First-principles data

Compound  Symmetry  System  Method  Result
rhombohedral La₂SnBr₂  #166  -  HSE06+D3  calculated VBM–CBM gap 0.54 eV
Ga3AlP4  I-42m  P 2p3/2 core level  HSE06  VBM-referenced binding energy (BE) 127.80 eV